DFT results

Na₂FeS₂O₆ (C2/m, monoclinic) / PBE+U / cell volume V (Z = 2): 282.9 Å³
Nb₇Se₂ (I4/mmm, tetragonal) / r²SCAN+D4 / unit cell volume: 338.6 Å³ / number of formula units Z: 2 / volume per atom: 18.81 Å³
MnO (F-43m) / HSE06 / conventional cell volume: 105.0 Å³ / number of formula units Z: 4 / volume per atom: 13.12 Å³
Li2CdI4 (Cmmm) / OFR2 / unit cell volume: 419.8 Å³ / number of formula units Z: 2
BeZn8As6 (P21) / r2SCAN / unit cell volume: 561.9 Å³ / number of formula units Z: 2 / volume per atom: 18.73 Å³
HfTiCo₂Sb₂ (Pm, monoclinic) / r2SCAN / cell volume (24 atoms): 420.2 Å³ / volume per atom: 17.51 Å³
ScNb (P6̄m2, hexagonal) / PBE / cell volume: 41.15 Å³ / number of atoms in the cell: 2
Sr₂Pd₂Sn (Fdd2, orthorhombic) / r2SCAN / unit cell volume (Z = 8): 1037 Å³ / volume per atom: 25.92 Å³
Hf₆RuAl₂ (P6̄2m, hexagonal) / r2SCAN / cell volume: 178.8 Å³ / number of formula units Z: 1
Tl2MnSiS4 (I-42m) / r²SCAN+rVV10 / cell volume V (Z = 2): 373.4 Å³
GeSe (Amm2, orthorhombic) / rev-vdW-DF2 / conventional cell volume: 287.5 Å³ / number of formula units Z: 6
Mg₄CdSe₅ (P3m1, trigonal) / r²SCAN+rVV10 / unit cell volume (20 atoms): 530.4 Å³ / volume per atom: 26.52 Å³
ZrVS₂ (Pmma, orthorhombic) / PBEsol / unit cell volume: 120.4 Å³ / number of atoms in the cell: 8
CrHfN2 (P4/mmm) / PBE / unit cell volume: 42.48 Å³ / number of formula units Z: 1
SrCu (Cmcm, orthorhombic) / r2SCAN / unit cell volume (Z = 4): 226.2 Å³
NaMnAsO4 (Pnma) / PBE+U / unit cell volume: 374.6 Å³ / number of atoms in the cell: 28
CaMgPH (P4/nmm, tetragonal) / PET-OMat-S (machine-learned potential) / unit cell volume: 140.7 Å³ / number of formula units Z: 2
Ag₂InGaSe₄ (I4̄, tetragonal) / r2SCAN / volume of the unit cell: 423.2 Å³ / number of atoms in the cell: 16
NaTiIr₂ (Fm3̄m, cubic) / r2SCAN / unit-cell volume (16 atoms): 237.3 Å³
Li₆Pd₂Si (R3̄m, rhombohedral) / r2SCAN / volume of the conventional unit cell (hexagonal axes): 370.4 Å³ / number of atoms in the cell: 27 / volume per atom: 13.72 Å³
V₈Pd (I4/mmm, tetragonal) / PBEsol / volume of the unit cell (Z = 2): 235.6 Å³
In₂Ga₂NP₂As (Pmm2, orthorhombic) / LDA / unit-cell volume (8 atoms): 161.4 Å³
WAu (Pm3̄m, cubic) / EAM (force field) / unit cell volume: 33.92 Å³ / number of atoms in the cell: 2
NbRuIrPt (Pmmm) / r2SCAN / volume of the conventional unit cell: 59.52 Å³ / number of formula units Z: 1 / volume per atom: 14.88 Å³